Simulation summary

Compound  Space group  System  Functional  Remark  Calculated band gap [eV]
orthorhombic Ca$_5$Ga$_6$O$_{14}$  No. 36  -  HSE06  -  4.90
cubic Cs$_2$ZnOs(CN)$_6$  No. 225  -  HSE06  -  5.44
trigonal BaInBi  No. 156  -  HSE06  -  0.65
tetragonal CoNi$_3$Ge$_2$  No. 99  fixed PtNi$_3$Ge$_2$ cell  LDA  -  0.00
trigonal KNaPb$_2$As$_2$  No. 156  -  r2SCAN+rVV10  -  0.47
orthorhombic HgCd$_2$O$_3$  No. 44  -  r²SCAN  -  0.00
monoclinic Ga$_6$SbAs$_5$  No. 8  -  HSE06  -  0.71
tetragonal Rb$_2$KSbSe$_4$  No. 121  -  HSE06  -  2.51
ZnAl2TeSe3  P1  -  HSE06  -  2.82
rhombohedral Cs$_2$Cd$_3$ZnF$_{12}$  No. 166  -  r²SCAN  -  0.00
orthorhombic MgZn$_2$Te$_3$  No. 31  -  HSE06  -  2.46
orthorhombic Be$_2$Zn$_2$STe$_3$  No. 25  -  PBEsol  -  1.47
tetragonal AuCuIn$_2$Te$_4$  No. 82  -  r²SCAN  doubtful: the gap is so narrow that the bands may be crossed or inverted  0.06
InGa2Sc3N6  Amm2  -1% biaxial strain in the (001) plane  HSE06  -  1.48
monoclinic Rb$_4$Zr$_6$BCl$_{18}$  No. 12  -  r2SCAN+rVV10  -  0.23
Ti3Ag2NiGaAl2  Amm2  -  HSE06  -  0.00